MoMnPt2 (space group #123) | DFT (r2SCAN) | Mn NQCC (absolute value) 6.66 MHz | highest-frequency Mn NQR line 2.00 MHz
Nb2Ni2Sn (space group #65) | DFT (r2SCAN) | Ni NQCC (absolute value) 13.3 MHz | highest-frequency Ni NQR line 7.40 MHz | Vzz(Sn) 14.1 ×10²¹ V/m² | asymmetry parameter η of the Sn EFG tensor 0.42
LaNi2Al (space group #166) | DFT (r2SCAN) | Ni NQCC (absolute value) 22.8 MHz | highest-frequency Ni NQR line 11.4 MHz | Vzz(Al) 4.10 ×10²¹ V/m² | asymmetry parameter η of the Al EFG tensor 0.00 | Al NQCC (absolute value) 14.5 MHz | highest-frequency Al NQR line 4.36 MHz
BaPdZrSe3 (space group P21/m) | r2SCAN+rVV10 | Zr NQCC (absolute value) 21.6 MHz | highest-frequency Zr NQR line 6.11 MHz
MgMnAlS4 (space group #74) | DFT (r2SCAN) | Mn NQCC (absolute value) 13.4 MHz | highest-frequency Mn NQR line 3.91 MHz | Vzz(Al) -0.97 ×10²¹ V/m² | asymmetry parameter η of the Al EFG tensor 0.41 | Al NQCC (absolute value) 3.43 MHz | highest-frequency Al NQR line 0.999 MHz
Ca2Nb2O7 (space group #227) | DFT (r2SCAN) | Nb NQCC (absolute value) 21.1 MHz | highest-frequency Nb NQR line 3.51 MHz
SrZnGa2Sn (space group #44) | DFT (r2SCAN) | Zn NQCC (absolute value) 8.46 MHz | highest-frequency Zn NQR line 2.53 MHz | Vzz(Sn) -13.1 ×10²¹ V/m² | asymmetry parameter η of the Sn EFG tensor 0.36
C12H14Br2N2Zn (space group C2/c) | r2SCAN+rVV10 | Zn NQCC (absolute value) 7.63 MHz | highest-frequency Zn NQR line 2.17 MHz | Vzz(Br) 22.2 ×10²¹ V/m² | asymmetry parameter η of the Br EFG tensor 0.33 | Br NQCC (absolute value) 166 MHz | highest-frequency Br NQR line 84.2 MHz
Fe3SnGe (space group #166) | DFT (r2SCAN) | Ge NQCC (absolute value) 35.7 MHz | highest-frequency Ge NQR line 5.95 MHz
LiSrScCl6 (space group #163) | r2SCAN+rVV10 | Sr NQCC (absolute value) 5.90 MHz | highest-frequency Sr NQR line 0.984 MHz | Vzz(Sc) -0.007 ×10²¹ V/m² | asymmetry parameter η of the Sc EFG tensor 0.00 | Sc NQCC (absolute value) 0.038 MHz | highest-frequency Sc NQR line 0.008 MHz
MgTiIr4Zn2 (space group P4/mmm) | DFT (r2SCAN) | Ti NQCC (absolute value) 2.46 MHz | highest-frequency Ti NQR line 0.528 MHz
Ba2Ga2As2P (space group C2/m) | r2SCAN+rVV10 | Ga NQCC (absolute value) 9.99 MHz | highest-frequency Ga NQR line 5.00 MHz | Vzz(As) 13.2 ×10²¹ V/m² | asymmetry parameter η of the As EFG tensor 0.82 | As NQCC (absolute value) 99.5 MHz | highest-frequency As NQR line 55.0 MHz
EuZrI6 (space group C2/c) | r2SCAN+rVV10 | Zr NQCC (absolute value) 5.18 MHz | highest-frequency Zr NQR line 1.46 MHz
LaZn10Al2 (space group Fmmm) | DFT (r2SCAN) | Al NQCC (absolute value) 2.76 MHz | highest-frequency Al NQR line 0.741 MHz
Na2BaSr2Sn2 (space group #166) | DFT (r2SCAN) | Ba NQCC (absolute value) 15.3 MHz | highest-frequency Ba NQR line 7.66 MHz | Vzz(Sr) 0.086 ×10²¹ V/m² | asymmetry parameter η of the Sr EFG tensor 0.00 | Sr NQCC (absolute value) 0.633 MHz | highest-frequency Sr NQR line 0.106 MHz
CoNi2As4 (space group C2/m) | DFT (r2SCAN) | Ni NQCC (absolute value) 5.55 MHz | highest-frequency Ni NQR line 2.79 MHz
Ti3MoMn (space group #63) | DFT (r2SCAN) | Mn NQCC (absolute value) 7.08 MHz | highest-frequency Mn NQR line 2.03 MHz
K2VCl4F2 (space group #12) | r2SCAN+U+rVV10 | V NQCC (absolute value) 0.227 MHz | highest-frequency V NQR line 0.044 MHz | Vzz(Cl) 10.7 ×10²¹ V/m² | asymmetry parameter η of the Cl EFG tensor 0.15 | Cl NQCC (absolute value) 21.1 MHz | highest-frequency Cl NQR line 10.6 MHz
TiCr2Si6 (space group C222) | DFT (r2SCAN) | Cr NQCC (absolute value) 6.63 MHz | highest-frequency Cr NQR line 3.71 MHz
Ca2Pt3Al4Ge (space group #115) | DFT (r2SCAN) | Ge NQCC (absolute value) 59.7 MHz | highest-frequency Ge NQR line 9.95 MHz
La3AuAl3Ge2 (space group P-62m) | DFT (r2SCAN) | Al NQCC (absolute value) 3.60 MHz | highest-frequency Al NQR line 1.02 MHz | Vzz(Ge) -15.4 ×10²¹ V/m² | asymmetry parameter η of the Ge EFG tensor 0.00 | Ge NQCC (absolute value) 72.9 MHz | highest-frequency Ge NQR line 12.2 MHz
SrMgPt (space group #62) | DFT (r2SCAN) | Mg NQCC (absolute value) 0.382 MHz | highest-frequency Mg NQR line 0.113 MHz
SrMgAg2Ga (space group #44) | DFT (r2SCAN) | Mg NQCC (absolute value) 3.08 MHz | highest-frequency Mg NQR line 0.912 MHz | Vzz(Ga) 3.58 ×10²¹ V/m² | asymmetry parameter η of the Ga EFG tensor 0.46 | Ga NQCC (absolute value) 14.8 MHz | highest-frequency Ga NQR line 7.67 MHz
Ba2NbWO6 (space group #225) | r2SCAN+U | O NQCC (absolute value) 1.98 MHz | highest-frequency O NQR line 0.591 MHz
LaNiO3 (space group R-3c) | r2SCAN+U | Ni NQCC (absolute value) 1.32 MHz | highest-frequency Ni NQR line 0.661 MHz | Vzz(O) 11.7 ×10²¹ V/m² | asymmetry parameter η of the O EFG tensor 0.02 | O NQCC (absolute value) 7.21 MHz | highest-frequency O NQR line 2.16 MHz
MgPtTaO6 (space group #102) | DFT (r2SCAN) | Ta NQCC (absolute value) 861 MHz | highest-frequency Ta NQR line 178 MHz
MgNi4Al8 (space group #139) | DFT (r2SCAN) | Ni NQCC (absolute value) 12.2 MHz | highest-frequency Ni NQR line 6.13 MHz
ScIr2O6 (space group #162) | DFT (r2SCAN) | O NQCC (absolute value) 4.52 MHz | highest-frequency O NQR line 1.30 MHz
Ni8SbAs2 (space group #12) | DFT (r2SCAN) | As NQCC (absolute value) 74.5 MHz | highest-frequency As NQR line 39.4 MHz
MnRu3Al4 (space group #139) | DFT (r2SCAN) | Al NQCC (absolute value) 0.685 MHz | highest-frequency Al NQR line 0.201 MHz
KBe2PH2 (space group #63) | DFT (r2SCAN) | Be NQCC (absolute value) 0.324 MHz | highest-frequency Be NQR line 0.167 MHz | Vzz(P) -0.37 ×10²¹ V/m² | asymmetry parameter η of the P EFG tensor 0.96 | Vzz(H) -0.67 ×10²¹ V/m² | asymmetry parameter η of the H EFG tensor 0.43
La3Ru2Zn (space group #123) | DFT (r2SCAN) | Zn NQCC (absolute value) 7.02 MHz | highest-frequency Zn NQR line 2.11 MHz